crystal, space group, method, result
intermetallic Au2AgZn, R-3m, BEEF-vdW, "cell volume (hexagonal axes, Z = 3) 214.4 Å³; volume per atom 17.87 Å³"
Sr2Cu2ZnO2Se2, I4/mmm, rMS-RPBEl, cell volume V 312.1 Å³; number of atoms in the cell 18; volume per atom 17.34 Å³
Sc4AlSiNO8, P21/c, HSE06, conventional cell volume (60 atoms) 687.9 Å³; volume per atom 11.46 Å³
HfNb2Mo3N6, P3m1, PBEsol, unit cell volume (12 atoms) 123.3 Å³
intermetallic Y2RuCo3, R-3m, r2SCAN, "cell volume (hexagonal axes, 18 atoms) 292.6 Å³"
lithium strontium plutonium oxide LiSr2PuO6, P2_1/c, r²SCAN+U, conventional cell volume (Z = 2) 270.4 Å³
InGa5Se2S4, Cm, rVV10, unit cell volume (24 atoms) 585.1 Å³; volume per atom 24.38 Å³
Ta3V2Si3C, P63/mcm, PBE, volume of the conventional unit cell 243.7 Å³; number of atoms in the cell 18
rutile hafnium oxide, -, PBEsol, unit cell volume (6 atoms) 74.80 Å³
intermetallic TaNbBi2, Pc, PBE, unit cell volume 185.5 Å³; number of formula units Z 2
Cs3AgNiO3, I4mm, r2SCAN, unit cell volume (16 atoms) 422.6 Å³; volume per atom 26.41 Å³
intermetallic MnRuAl2, Fm-3m, r2SCAN, unit cell volume 217.3 Å³; number of formula units Z 4
intermetallic HfZn2Ga, F222, rMS-RPBEl, unit cell volume (16 atoms) 265.7 Å³; volume per atom 16.61 Å³
intermetallic CaAgGa6, P4/mmm, r2SCAN, unit-cell volume (8 atoms) 157.4 Å³; volume per atom 19.67 Å³
lithium niobium sulfide Li7Nb12S24, P-1, HSE06, unit cell volume (43 atoms) 755.0 Å³; volume per atom 17.56 Å³
intermetallic SnAl4, R-3m, PBE, "volume of the conventional unit cell (hexagonal axes, Z = 3) 289.2 Å³"
intermetallic Ta3Cr5, P4/mmm, r2SCAN, unit cell volume 110.6 Å³; number of atoms in the cell 8
ditellurium chloride, Cmcm, r²SCAN+D4, unit-cell volume 763.2 Å³; number of formula units Z 8
GaSeF, P2_1/m, SevenNet-0+D3(BJ) (machine-learned potential), unit-cell volume (6 atoms) 125.6 Å³; volume per atom 20.94 Å³
intermetallic Fe6Co2Pt3Ni, Amm2, PBEsol, volume of the conventional unit cell 291.5 Å³; number of atoms in the cell 24; volume per atom 12.15 Å³
intermetallic HfZrAu2, P4mm, r2SCAN, unit-cell volume 78.40 Å³; number of atoms in the cell 4; volume per atom 19.60 Å³
TiGeSi, Fdd2, r2SCAN, conventional cell volume 357.4 Å³; number of formula units Z 8; volume per atom 14.89 Å³
GaAsAl4N2P4, Cm, HSE06, unit cell volume 415.7 Å³; number of formula units Z 2
hafnium iron germanide HfFeGe, P-62m, r2SCAN, volume of the conventional unit cell 140.2 Å³; number of formula units Z 3; volume per atom 15.58 Å³
cuprostibite (dicopper antimonide), -, PBE0, cell volume 98.40 Å³; number of atoms in the cell 6; volume per atom 16.40 Å³
In2AlP2As, I-4m2, PBEsol, volume of the conventional unit cell (12 atoms) 293.2 Å³; volume per atom 24.44 Å³
cesium zirconium arsenide CsZr2As3, P-3m1, r2SCAN, volume of the unit cell (Z = 1) 156.8 Å³
IrSiTe, P2_1/c, PET-MAD-S 1.6 (machine-learned potential), cell volume (12 atoms) 233.2 Å³; volume per atom 19.43 Å³
NiAs-type vanadium phosphide, -, LDA, cell volume (4 atoms) 50.66 Å³; volume per atom 12.66 Å³
Lu3ScGa2Al2O12, R3, r2SCAN, unit cell volume (hexagonal axes) 632.2 Å³; number of atoms in the cell 60
Sr2SmCu2NbO8, I4/mcm, r2SCAN, unit cell volume 697.2 Å³; number of formula units Z 4
Sr2Zn2BiSbF2, P4mm, HSE06, volume of the conventional unit cell 180.7 Å³; number of formula units Z 1